Computed values

According to PET-MAD-S 1.6 (machine-learned potential), rhombohedral Al1 O6 Y3 (space group R3, no. 146) has a unit cell volume (hexagonal axes, Z = 3) of 380.5 Å³. At the PET-OMat-S (machine-learned potential) level, hexagonal C3 Nb1 Ta1 W1 (space group P-62m, no. 189) shows a unit cell volume (Z = 2) of 142.9 Å³ and a volume per atom of 11.91 Å³. According to r2SCAN meta-GGA, monoclinic B2 Na3 O6 Sc1 (space group P21/c, no. 14) has a unit cell volume (Z = 2) of 264.2 Å³. At the r2SCAN+rVV10 level, cubic perovskite BaNbO3 (space group Pm-3m, no. 221) shows a unit cell volume of 68.35 Å³, a number of atoms in the cell of 5 and a volume per atom of 13.67 Å³.